DFT results

formula	symmetry	method	wavelength at the reflectance minimum [nm]	reflectance at the dip minimum [%]
InNi4Sb12	Im-3	DFT-r2SCAN	650	57